Calculated properties

When NiCoO2 (space group R-3m) (transition: Curie) is calculated with r2SCAN linear response, the TC^MFA (linear response) is 552 K, the Weiss constant θ from linear-response Jij is -230 K, the spin-wave bandwidth (linear response) is 148 meV and the linear-response spin-wave stiffness constant is 1551 meV Å².
We ran PBE linear response, mean field on Mn2BiSb (space group P-6m2) (transition: Curie) and found that its TC^MFA (linear response) is 733 K.